{"compound": "zinc arsenide", "space_group": "P42/nmc, #137", "method": "RPBE", "cell volume V [Å³]": 879.6, "number of formula units Z": 8}
{"compound": "SrCoN3", "space_group": "Cmcm", "method": "r²SCAN", "unit cell volume [Å³]": 269.6, "number of atoms in the cell": 20}
{"compound": "CoAgCu", "space_group": "P3m1, #156", "method": "EAM (force field)", "unit cell volume [Å³]": 41.08, "number of formula units Z": 1, "volume per atom [Å³]": 13.69}
{"compound": "B3 beryllium telluride", "method": "optB86b-vdW", "unit cell volume [Å³]": 180.4, "number of atoms in the cell": 8}
{"compound": "FePd6Au5", "space_group": "Cmmm, #65", "method": "SevenNet-0 (machine-learned potential)", "conventional cell volume [Å³]": 392.1, "number of formula units Z": 2, "volume per atom [Å³]": 16.34}
{"compound": "Nb2CrRu", "space_group": "P4/mmm, #123", "method": "r²SCAN", "volume of the unit cell (4 atoms) [Å³]": 60.71, "volume per atom [Å³]": 15.18}
{"compound": "HfPdSi", "space_group": "Pnma, #62", "method": "PBEsol", "unit-cell volume (Z = 4) [Å³]": 190.3}
{"compound": "C7H10Se5", "space_group": "P1, #1", "method": "LDA", "unit cell volume (Z = 1) [Å³]": 254.5}
{"compound": "Ga4SnSb2S", "space_group": "I-42m", "method": "PBEsol", "unit cell volume [Å³]": 425.5, "number of formula units Z": 2}
{"compound": "Pd2Au", "space_group": "I4/mmm, #139", "method": "BLYP", "cell volume V (Z = 2) [Å³]": 104.6}
{"compound": "Sr3SnS4", "space_group": "R3m, #160", "method": "r²SCAN", "unit cell volume (hexagonal axes, Z = 3) [Å³]": 659.3}
{"compound": "lithium manganese(III) oxide", "space_group": "Cm, #8", "method": "r²SCAN", "unit cell volume (Z = 10) [Å³]": 372.4}
{"compound": "Fe3Co2Pd", "space_group": "P4/mmm", "method": "PBEsol", "unit cell volume (Z = 1) [Å³]": 70.43}
{"compound": "Ba2Nb6O15(TeO3)2", "space_group": "C2/m, #12", "method": "r²SCAN", "unit cell volume [Å³]": 915.7, "number of atoms in the cell": 62}
{"compound": "BeCoAlO4", "space_group": "Pnma, #62", "method": "r²SCAN", "conventional cell volume [Å³]": 227.4, "number of formula units Z": 4}
{"compound": "ZrPtGa", "space_group": "P63/mmc, #194", "method": "BEEF-vdW", "unit-cell volume [Å³]": 105.2, "number of atoms in the cell": 6, "volume per atom [Å³]": 17.54}